formula; symmetry; method; result; measured
Cs2SiSe2S; C2/m; r2SCAN+rVV10 shifted to the HSE06 gap; "long-wavelength index of refraction 1.97; optical dielectric constant 3.88; real part of the complex refractive index at 589 nm 2.04; long-wavelength Δn 0.133; birefringence (λ = 589 nm) 0.165; Vd 20"; -
zinc-blende ZnS; F-43m; r2SCAN shifted to the HSE06 gap; "long-wavelength index of refraction 2.28; optical dielectric constant 5.22; real part of the complex refractive index at 589 nm 2.37; Vd 20; threshold energy for direct absorption of 1 per micrometer 3.40 eV; theoretical absorption threshold measured from the band-gap energy 0.02 eV"; refractive index = 2.36 (β, single crystal, at 600 nm), electronic permittivity = 5 (zincblende)
Rb3HCl2; P-3m1; r2SCAN+rVV10 shifted to the HSE06 gap; "long-wavelength index of refraction 1.56; optical dielectric constant 2.45; real part of the complex refractive index at 589 nm 1.59; long-wavelength Δn 0.002; birefringence (λ = 589 nm) 0.002; Vd 33"; -
orthorhombic Cs2ZnPb intermetallic; Cmcm; r2SCAN shifted to the HSE06 gap with spin–orbit coupling; "long-wavelength index of refraction 3.32; optical dielectric constant 11.0; real part of the complex refractive index at 589 nm 2.79; long-wavelength Δn 0.880; birefringence (λ = 589 nm) 0.691; threshold energy for direct absorption of 1 per micrometer 0.97 eV"; -
triclinic F2 Np3 O8; P-1; r2SCAN+rVV10 shifted to the HSE06 gap; "long-wavelength index of refraction 1.97; optical dielectric constant 3.88; real part of the complex refractive index at 589 nm 2.02; long-wavelength Δn 0.408; birefringence (λ = 589 nm) 0.461; Vd 24"; -
orthorhombic barium calcium molybdenum nitride (BaCa2MoN4); Pbca; r2SCAN shifted to the HSE06 gap; "long-wavelength index of refraction 2.36; optical dielectric constant 5.57; real part of the complex refractive index at 589 nm 2.49; long-wavelength Δn 0.029; birefringence (λ = 589 nm) 0.037; Vd 13"; -
triclinic F3 Ge3 O4 P1; P1; r2SCAN shifted to the HSE06 gap; "long-wavelength index of refraction 1.71; optical dielectric constant 2.93; real part of the complex refractive index at 589 nm 1.75; long-wavelength Δn 0.032; birefringence (λ = 589 nm) 0.038; Vd 31"; -
Hg3O2(SO4); P31; r2SCAN shifted to the HSE06 gap; "long-wavelength index of refraction 1.99; optical dielectric constant 3.94; real part of the complex refractive index at 589 nm 2.05; long-wavelength Δn 0.162; birefringence (λ = 589 nm) 0.178; threshold energy for direct absorption of 1 per micrometer 2.78 eV"; -
rhombohedral bismuth magnesium titanium oxide (Bi2MgTiO6); R3; r2SCAN shifted to the HSE06 gap with spin–orbit coupling; "long-wavelength index of refraction 2.40; optical dielectric constant 5.75; real part of the complex refractive index at 589 nm 2.51; long-wavelength Δn 0.107; birefringence (λ = 589 nm) 0.138; Vd 16"; -
CsSi3O6(OH); P212121; r2SCAN shifted to the HSE06 gap; "long-wavelength index of refraction 1.53; optical dielectric constant 2.33; real part of the complex refractive index at 589 nm 1.54; long-wavelength Δn 0.022; birefringence (λ = 589 nm) 0.023; Vd 79"; -
KNaBi2Ti4O12; Amm2; r2SCAN shifted to the HSE06 gap; "long-wavelength index of refraction 2.17; optical dielectric constant 4.69; real part of the complex refractive index at 589 nm 2.23; long-wavelength Δn 0.034; birefringence (λ = 589 nm) 0.028; Vd 25"; -
Cd2Pt3O8; R-3m; r2SCAN shifted to the HSE06 gap; "long-wavelength index of refraction 2.34; optical dielectric constant 5.48; real part of the complex refractive index at 589 nm 2.44; long-wavelength Δn 0.167; birefringence (λ = 589 nm) 0.176; Vd 17"; -
C38H32As2; C2; r2SCAN+rVV10 shifted to the HSE06 gap; "long-wavelength index of refraction 1.81; optical dielectric constant 3.27; real part of the complex refractive index at 589 nm 1.86; long-wavelength Δn 0.082; birefringence (λ = 589 nm) 0.091; Vd 21"; -
monoclinic lanthanum tungsten nitride (LaWN3); C2/c; r2SCAN shifted to the HSE06 gap; "long-wavelength index of refraction 2.55; optical dielectric constant 6.48; real part of the complex refractive index at 589 nm 2.70; long-wavelength Δn 0.204; birefringence (λ = 589 nm) 0.239; Vd 13"; -
monoclinic strontium samarium niobium oxide (Sr2SmNbO6); P2_1/c; r2SCAN shifted to the HSE06 gap; "long-wavelength index of refraction 2.01; optical dielectric constant 4.05; real part of the complex refractive index at 589 nm 2.06; long-wavelength Δn 0.012; birefringence (λ = 589 nm) 0.013; Vd 31"; -
trigonal bismuth iridium oxide (BiIr2O6); P-31m; r2SCAN shifted to the HSE06 gap; "long-wavelength index of refraction 4.91; optical dielectric constant 24.1; real part of the complex refractive index at 589 nm 0.74; long-wavelength Δn 0.018; birefringence (λ = 589 nm) 0.237; threshold energy for direct absorption of 1 per micrometer 0.80 eV"; -